{"compound": "Hg₄PbS₅", "space_group": "I4̄m2, tetragonal", "method": "HSE06", "unit cell volume [Å³]": 556.3, "number of atoms in the cell": 20}
{"compound": "As₂Cs₅Ga", "space_group": "R3̄m, rhombohedral", "method": "r2SCAN+rVV10", "unit cell volume (hexagonal axes) [Å³]": 1611, "number of formula units Z": 3}